r2SCAN+rVV10 shifted to the HSE06 gap predicts that C$_{11}$H$_{12}$CoN$_2$O$_4$ (P$\bar{1}$) has a refractive index extrapolated to infinite wavelength of 1.66, an ε$_∞$ of 2.76, a refractive index at a wavelength of 589 nm of 1.68, a birefringence in the long-wavelength limit of 0.093, an optical anisotropy Δn (589 nm) of 0.102 and an Abbe's number of 47.
PBEsol gives MoPd8 (I4/mmm) a B$_0$ of 218 GPa.
r²SCAN predicts that BaMnPtO$_6$ (P312) has an average Bader volume of Ba of 25.5 Å³, an average Bader volume of Mn of 6.5 Å³, an average Bader volume of Pt of 11.7 Å³ and an average Bader volume of O of 14.3 Å³.
HSE06 predicts that the point defect O$_\text{N}$ in Sr$_3$Co(CN)$_3$ (P6$_3$/m) has a charge-state transition level (+1/0) referenced to the VBM of 1.19 eV, a charge-state transition level (+1/0) under the CBM of 0.49 eV, a charge-state transition level (0/−1) referenced to the VBM of 1.29 eV and a charge-state transition level (0/−1) under the CBM of 0.40 eV.
HSE06 gives Bi$_2$TaNbO$_8$ (P2) a calculated lowest direct bandgap of 3.523 eV.
r2SCAN+rVV10 predicts that Sr2Ca2Be3(SO4)F12 (P-4m2) has a mean atomic volume of 13 Å³ per atom.
r2SCAN+rVV10 gives La$_2$TeI$_2$ (R$\bar{3}$m) a La root mean square displacement (1D RMSD) at 0 K of 0.041 angstrom, a Te root mean square displacement (1D RMSD) at 0 K of 0.040 angstrom and an I root mean square displacement (1D RMSD) at 0 K of 0.046 angstrom.
r²SCAN gives Sc3Pt2In3 (P-62m) an intermediate principal plasma energy normalized to the largest of 0.55, a total solar absorptance of a smooth, flat surface of 38 %, a visible light transmittance of a film 10 nm thick of 25 %, a plasmonic FOM (−Re ε/Im ε) at 633 nm of 0.31, a reflectance R at λ = 633 nm of 62 % and a reflectivity difference ΔR between polarisations at λ = 633 nm of 6 points.
r²SCAN gives YPd$_6$Ga$_4$ (P$\bar{6}$m2) an E$_{form}$ of -0.8 eV atom⁻¹.
r2SCAN+rVV10 predicts that P6/mmm LaGa2(0001) on Fm-3m LiCl(100) (remark: this method failed a lab check: work of separation) has a work per unit area to separate the interface into two free surfaces of 0.389 J/m2.
r²SCAN gives SrPr$_2$Sc$_2$O$_7$ (I4/mmm) a shortest Sc–O distance of 2.03 angstrom, a shortest Pr–O distance of 2.29 angstrom and a shortest Sr–O distance of 2.85 angstrom.
r²SCAN gives Pt$_2$AgB (R$\bar{3}$m) a real dielectric function ε$_1$(633 nm) of -7.4 and an imaginary part of the dielectric function at 633 nm of 15.